Crystal  Symmetry  Functional  Remark  Result
AgRh$_3$NiPt$_4$  Fmm2  HSE06  doubtful  volume of the conventional unit cell (36 atoms) 530.9 Å³
Sc2HfTaO  P4/mmm  PBEsol  -  volume of the conventional unit cell 83.54 Å³; number of formula units Z 1; volume per atom 16.71 Å³
GeSi$_3$  P3m1  GFN1-xTB (tight binding)  -  volume of the conventional unit cell 90.23 Å³; number of formula units Z 1
BiSc$_3$O$_6$  P2$_1$/c  r2SCAN+rVV10  -  volume of the conventional unit cell 1031 Å³; number of formula units Z 8
MnFeRhGe  F$\bar{4}$3m  HISS  doubtful  volume of the conventional unit cell (Z = 4) 217.3 Å³
Ru$_2$Pt$_4$CoCu  C222  HSE06  doubtful  volume of the conventional unit cell 230.8 Å³; number of atoms in the cell 16
Hf$_3$TiN  Amm2  PET-OMAD-S (machine-learned potential)  -  volume of the conventional unit cell (Z = 2) 170.8 Å³
Mn$_2$GeWO$_6$  R3  r2SCAN+U  -  volume of the conventional unit cell (hexagonal axes) 321.0 Å³; number of formula units Z 3